Simulation summary

| crystal | symmetry | method | result |
|---|---|---|---|
| C13H9CoNO5 | C2/c | r²SCAN+rVV10 | Co NQCC (absolute value) 103 MHz; highest nuclear quadrupole resonance frequency of cobalt 21.6 MHz |
| Bi1 P2 Se6 Tl1 | P21/c | r²SCAN+rVV10 shifted to the HSE06 gap | calculated E_onset − Eg 0.26 eV; direct absorption edge (α = 10 μm⁻¹) 2.50 eV; optical absorption coefficient for vertical transitions at a wavelength of 589 nm 1.2 per μm; theoretical maximum power conversion efficiency of a 0.5 μm thick solar cell from direct absorption 19.1 % |
| Gd3AuO6 | P-1 | r2SCAN meta-GGA | magnetic moment per atom 0.00 Bohr magnetons per atom |
| Mg3 Pt2 Sr1 | C2/m | r2SCAN meta-GGA | first-neighbor distance r(Mg–Pt) 2.58 Å; first-neighbor distance r(Sr–Pt) 3.32 Å |